DFT results

* GaAl2As2P (I-4m2): r2SCAN hole effective mass (harmonic mean over directions) 0.266 m₀